{"formula": "Al8Cu4Nd (Mn12Th type, I4/mmm, 26 atoms per cell)", "source": "lab-measured", "unit-cell volume [Å³]": 397.3}